C12H10N2NiO4 (C2/c, No. 15) by r²SCAN+rVV10 => unit-cell volume (116 atoms) 1268 Å³, volume per atom 10.93 Å³
Mn3CoGa4 (P4/mmm, No. 123) by PET-OMat-S (machine-learned potential) => unit-cell volume 104.9 Å³, number of atoms in the cell 8
marcasite-type OsP2 by DFT-HSE06 => unit-cell volume 87.18 Å³, number of atoms in the cell 6
CsKGeF6 (P3m1) by PET-MAD-S 1.6+D3(BJ) (machine-learned potential) => unit-cell volume 146.8 Å³, number of formula units Z 1
Ba32Y15AgO48F16 (Cm, No. 8) by DFT-r2SCAN => unit-cell volume 4151 Å³, number of formula units Z 2
CsAcMnS4 (P2_1/m, No. 11) by r²SCAN+rVV10 => unit-cell volume 407.5 Å³, number of atoms in the cell 14, volume per atom 29.11 Å³
InNi2Sn (P4/mmm, No. 123) by DFT-PBEsol => unit-cell volume (4 atoms) 60.55 Å³
Cu2ZnSnS4 (I-42m, No. 121) by DFT-r2SCAN => unit-cell volume (16 atoms) 316.8 Å³